First-principles data

Q: What does rVV10 give for triclinic C₆H₁₆Ga₂Cl₄N₂ (space group P-1, no. 2)?
A: The hole effective mass (harmonic mean over directions) is 2.396 mₑ.

Task: estimate the r2SCAN meta-GGA result for orthorhombic Sr₂C₃ (space group Fdd2, no. 43).
Answer: mean Bader basin volume V_Bader of Sr 19.7 Å³ and mean Bader basin volume V_Bader of C 18.3 Å³

Task: estimate the r2SCAN meta-GGA result for orthorhombic MoHfSi (space group Pnma, no. 62).
Answer: ε″ (interband, 0.5 eV) 63, ε″ (interband, 0.75 eV) 45, ε″ (interband, 1 eV) 31, ε″ (interband, 1.25 eV) 26, ε″ (interband, 1.5 eV) 23 and ε″ (interband, 2 eV) 22

Task: estimate the HSE06 hybrid DFT result for monoclinic V₃Ba₂F₁₀ (space group C2/m, no. 12).
Answer: calculated smallest valence-to-conduction band separation at the same k-point 3.97 eV

Q: What does r2SCAN meta-GGA give for monoclinic AlBiO₃ (space group C2/c, no. 15)?
A: The number of electrons in occupied 6s states per Bi atom is 1.8, the occupied Bi 6s band centre relative to the VBM is -8.14 eV, the number of electrons in occupied 6p states per Bi atom is 1.3, the occupied Bi 6p band centre relative to the VBM is -3.73 eV, the number of electrons in occupied 3p states per Al atom is 0.7 and the occupied Al 3p band centre relative to the VBM is -4.58 eV.

Q: What does r2SCAN meta-GGA give for hexagonal CuNi (space group P-6m2, no. 187)?
A: The volume is 11 Å^3/atom.

Q: What does r2SCAN meta-GGA give for monoclinic ZrHfS (space group C2/m, no. 12)?
A: The perceptual lightness L* is 76, the a* (CIELAB colour) is -6, the b* value is 1 and the CIELAB chroma C* is 6.

Q: What does r2SCAN meta-GGA give for tetragonal Sn₄Pt₃IrLa₂ (space group P-4m2, no. 115)?
A: The electric field gradient (EFG) Vzz at lanthanum nuclei is 3.53 ×10²¹ V/m², the La-site field-gradient asymmetry parameter is 0.45, the La quadrupolar coupling constant CQ (absolute value) is 17.6 MHz and the La NQR frequency ν_NQR (highest line) is 3.68 MHz.

Task: estimate the r2SCAN+rVV10 result for hexagonal BiAgSeS (space group P6₃mc, no. 186).
Answer: hole eff. mass (ab plane) 1.1 mₑ and mh* along c 1.5 mₑ

Task: estimate the HISS result for tetragonal Ag₂NaCl₃ (space group I4/mmm, no. 139).
Answer: calculated band gap Eg 3.6 eV

Task: estimate the GGA-PBEsol result for orthorhombic CuAuS (space group Cmcm, no. 63).
Answer: ΔEf -0.1 eV/atom

Task: estimate the HSE06 hybrid DFT result for orthorhombic GaAgLa₂S₅ (space group Cmc2₁, no. 36).
Answer: electronic dielectric constant 6.84, refractive index 2.62, linear birefringence 0.076, sub-bandgap reflectance 0.200 and clamped-ion polarisability 31.5 Å³ per formula unit

Task: estimate the r2SCAN+SOC result for orthorhombic BiInRb₂ (space group Cmcm, no. 63).
Answer: average DOS within approximately ±0.2 eV of the Fermi level 0.801 states/eV per atom

Task: estimate the r2SCAN shifted to the HSE06 gap result for tetragonal VLi₂NaS₄ (space group I-42m, no. 121).
Answer: RI at 589 nm (polarization ⊥ c) 2.56 and refractive index nc at 589 nm 2.60

Q: What does r2SCAN+rVV10 give for bilayer PtSeS (remark: this method failed a lab check: work of separation)?
A: The separation energy per unit area is 0.340 J m-2.

Task: estimate the HSE06 hybrid DFT result for the (10-10) surface of trigonal TaTiBiO₆ (space group P-31c, no. 163) (top layer half a layer of Bi₂O₄, then TiTa, from the bulk band edges).
Answer: valence band maximum below the vacuum level 6.0 eV

Task: estimate the r2SCAN+rVV10 result for monoclinic HfBa₂Te₄ (space group P2₁/m, no. 11).
Answer: formation energy relative to the convex hull 81 meV/atom, cohesion energy 4.57 eV/atom, volumetric mass density 5.77 g/cm3 and formation enthalpy with spin-orbit coupling -1.544 eV/atom

Task: estimate the HSE06 hybrid DFT result for monoclinic Fe₂CuCsBr₈ (space group C2/m, no. 12).
Answer: calculated band gap Eg 1.8 eV

Task: estimate the r2SCAN shifted to the HSE06 gap result for monoclinic KInS₂O₈ (space group C2/m, no. 12).
Answer: photon energy at which the direct absorption coefficient reaches 1 μm⁻¹ 6.77 eV, calculated absorption edge offset above Eg 0.75 eV, photon energy at which the direct absorption coefficient reaches 10 μm⁻¹ 7.01 eV, α at 589 nm (direct transitions only) 0.00 per μm and theoretical maximum power conversion efficiency of a 0.5 μm thick solar cell from direct absorption 0.0 %

Q: What does r2SCAN meta-GGA give for orthorhombic Co₄Zr₃Hf₃ (space group Amm2, no. 38)?
A: The ΔEf is -0.1 eV/atom.

Task: estimate the r2SCAN meta-GGA result for a random mixed crystal of Cu₂Si₀.₅Ge₀.₅Se₃ (space group Cc, no. 9).
Answer: mixing enthalpy ΔH_mix 0.4 meV/atom, regular solution parameter Ω 0.009 eV per shared site, volumetric mass density 5.43 g/cm3 and volume in excess of the Vegard's law prediction 0.0 %

Task: estimate the r2SCAN+D3(BJ) result for monoclinic C₂H₄N₂O₂ (space group P2₁/c, no. 14).
Answer: hole effective mass (harmonic mean over directions) 2.655 mₑ

Q: What does HSE06 hybrid DFT give for monoclinic NiCu₄Si₂S₇ (space group C2, no. 5) (at p = 3 GPa)?
A: The maximum atom-resolved spin moment is 1.463 μB.

Q: What does r2SCAN meta-GGA give for orthorhombic TaMg₂N₃ (space group Cmc2₁, no. 36)?
A: The stiffness matrix element C11 is 229 GPa, the stiffness matrix element C12 is 94.1 GPa, the stiffness matrix element C13 is 95.7 GPa, the stiffness matrix element C22 is 229 GPa, the stiffness matrix element C23 is 110 GPa and the stiffness matrix element C33 is 143 GPa.

Task: estimate the r2SCAN+SOC result for n-type carriers in orthorhombic PdLi₂O₂ (space group Immm, no. 71).
Answer: Seebeck coefficient S at T = 600 K and doping concentration 1e+18 cm⁻³ -682 μV/K, Seebeck coefficient S at T = 600 K and doping concentration 1e+19 cm⁻³ -484 μV/K, Seebeck coefficient S at T = 600 K and doping concentration 1e+20 cm⁻³ -289 μV/K and Seebeck coefficient S at T = 600 K and doping concentration 1e+21 cm⁻³ -120 μV/K

Task: estimate the r2SCAN meta-GGA result for monoclinic AlRh₂Ca₂ (space group C2/c, no. 15).
Answer: calculated band gap Eg 0.0 eV

Q: What does MEAM (force field) give for C4Si (space group R3m) (-1.2% uniaxial strain along [0001])?
A: The volume is 7 Å^3/atom.

Task: estimate the r2SCAN+SOC result for hexagonal perovskite RbMgH3 (space group P63/mmc).
Answer: valence-band spin-splitting energy 0.00 meV, valence-band linear Rashba/Dresselhaus spin-splitting coefficient 0.00 eV Å, spin-splitting energy ΔE (CB) 0.00 meV and spin-splitting coefficient αCB 0.00 eV Å

Task: estimate the r2SCAN+rVV10 result for monoclinic C₁₀H₈I₂N₂Pt (space group C2/c, no. 15).
Answer: lattice parameter a 17.11 Å, b-axis lattice constant 9.793 Å, length of lattice vector c 7.388 Å, volumetric mass density 3.456 g/cm3, nearest-neighbor distance averaged over all atoms 1.304 Å and β (conventional cell) 110.1 degrees

Q: What does r2SCAN meta-GGA give for rhombohedral Ga₄CuPd₃ (space group R3, no. 146)?
A: The plasma energy is 4.97 eV, the root mean square (RMS) electron velocity on the Fermi surface is 9.23 ×10⁵ m/s, the resistivity–mean free path product (ρλ) is 19.0 ×10⁻¹⁶ Ω m², the lowest free-carrier plasma energy is 4.56 eV, the largest intraband plasma frequency is 5.16 eV and the figure of merit ρλ along the optimal transport axis is 17.5 ×10⁻¹⁶ Ω m².

Q: What does r2SCAN meta-GGA give for tetragonal Fe₂Cu₂Sr₃O₅Se₂ (space group I4/mmm, no. 139)?
A: The mean atoms-in-molecules (AIM) charge on Sr is 1.57 e, the mean atoms-in-molecules (AIM) charge on Cu is 0.35 e, the mean atoms-in-molecules (AIM) charge on Fe is 1.72 e, the mean atoms-in-molecules (AIM) charge on O is -1.34 e and the mean atoms-in-molecules (AIM) charge on Se is -1.08 e.

Task: estimate the CAM-B3LYP result for rhombohedral cesium germanium triiodide (based on the r²SCAN-rVV10 crystal structure).
Answer: calculated smallest valence-to-conduction band separation at the same k-point 3.42 eV
Measurements on CsGeI3 (R3m) find a band gap of 1.6 eV.